DFT results

crystal & symmetry & case & method & remark & result \\
\hline
BLa$_{3}$O$_{9}$Te & P6$_{3}$ & holes & r²SCAN with spin–orbit coupling & The holes are so heavy that they may hop rather than move in bands, which the calculation assumes & thermoelectric power at 600 K and a carrier density of 1e+18 cm⁻³ 861 uV/K; thermoelectric power at 600 K and a carrier density of 1e+19 cm⁻³ 662 uV/K; thermoelectric power at 600 K and a carrier density of 1e+20 cm⁻³ 464 uV/K; thermoelectric power at 600 K and a carrier density of 1e+21 cm⁻³ 269 uV/K \\
CdK$_{2}$O$_{4}$Pd & P2/m & - & r2SCAN & - & shortest Pd–O bond length 2.06 Å; shortest Cd–O bond length 2.27 Å; shortest K–O bond length 2.59 Å \\
Cu$_{2}$HfSSeTe & C2/m & at 300 K & r2SCAN & - & lattice thermal conductivity κ$_{L}$ 2.7 W/m-K; isotopically pure lattice thermal conductivity 2.7 W/m-K; κ$_{L}$ at 100 nm grain size 1.6 W/m-K; thermal diffusivity due to phonons 1.6 mm²/s; C$_{V}$ 1.74 MJ/(m³ K); C$_{v}$-weighted anharmonic phonon linewidth as % of frequency 3.6 \\
amorphous Si52Al29Y19 oxynitride with 40% N & - & - & r2SCAN & a learned potential made the glass & zero-frequency dielectric constant 9.49 \\
CsN3O4 & Pca21 & - & r2SCAN & - & shortest N–O bond length 1.23 Å; distance between nearest nitrogen atoms 1.36 Å; shortest Cs–O bond length 3.09 Å \\
ordered Mg$_{0.5}$Zn$_{0.5}$O & I$\bar{4}$2d & - & r2SCAN & - & Fröhlich coupling constant α for electrons 1.10; electron-polaron binding energy E$_{b}$ 86 meV; m*$_{pol}$ (electron) 0.38 m_e; Fröhlich coupling constant α for holes 3.52; E$_{b}$ (hole polaron) 285 meV \\
CaO$_{4}$Pu (11$\bar{2}$0) surface & R$\bar{3}$m & 3.8 Å film & HSE06 & - & computed band gap 1.86 eV \\
Ba$_{2}$BiCu$_{4}$O$_{8}$ & Cmmm & - & r2SCAN & - & elastic modulus c$_{44}$ 17.5 GPa; elastic modulus c$_{55}$ 73.0 GPa; elastic modulus c$_{66}$ 59.1 GPa \\
S$_{2}$SeY$_{4}$Zn & P2/m & - & r2SCAN & - & enthalpy of formation -1.72 eV/atom \\
Cl$_{4}$SSm$_{2}$ & C2/c & - & r2SCAN & 4f levels left out & energy above the ground-state hull 2 meV/atom; D$_{calc}$ 4.61 g/cm^3 \\
C$_{2}$H$_{9}$N$_{4}$O$_{5}$P & P$\bar{1}$ & - & r²SCAN+rVV10 & - & energy above the ground-state hull 25 meV/atom; E$_{coh}$ per atom 4.41 eV/atom; D$_{calc}$ 1.72 g/cm^3 \\
Cl$_{8}$HgMn$_{2}$Pb & P2/m & - & r²SCAN+U+rVV10 & - & energy above the ground-state hull 56 meV/atom; D$_{calc}$ 4.41 g/cm^3; DFT+SOC formation energy -1.271 eV/atom \\